Computed values

Within DFT (r2SCAN), m-LaVO4 is found to have a b-axis hole effective mass of 3.0 mₑ, a valence-band hole effective mass at an angle of 6° to the reciprocal axis a* of 4.0 mₑ and a hole effective mass at 6° from the c axis of 9.6 mₑ. Within DD-RSH-CAM, Al on Zn's site in ZnWO3F2 (Cmcm) (remark: further charges may be stable) is found to have a (0/+) level relative to the valence band maximum of 5.71 eV and a (0/+) level's depth below the conduction band minimum of 1.09 eV. Within DFT (r2SCAN), CsVSe3 (C222_1, #20) is found to have a calculated energy gap of 0.0 eV. NaCu2SbS4 (I-42m, #121) was studied in PET-MAD-S 1.6 (machine-learned potential), where its bulk elastic modulus equals 56 GPa. Within DFT (r2SCAN), YNi3Al2 (P6/mmm, #191) is found to have an unscreened Drude plasma energy of 4.23 eV, a lowest of the three principal unscreened plasma energies of 1.91 eV, an energy of the lowest-lying plasmon of 15.63 eV, a LSPR quality factor −ε′/ε″ (λ = 633 nm) of 0.56, a solar absorptivity of the opaque material of 37 % and a visible light transmittance of a 10 nm film of 32 %. Within DFT (r2SCAN), BaZn3Sn4O12 (Im-3, #204) is found to have an average volume per atom of 12 A^3/atom. MnPtGe (P-6m2, #187) was studied in hybrid DFT (HSE06), where its near-Fermi-level density of states (DOS, window half-width ≈ 0.2 eV) equals 0.259 states/eV per atom, its spin polarization near EF equals -19.98 % and its highest spin magnetic moment among all atomic sites equals 4.247 μ_B. Within r2SCAN+rVV10, Ni2MoS5 (P6_3/mmc, #194) is found to have a ΔEf of -0.4 eV per atom.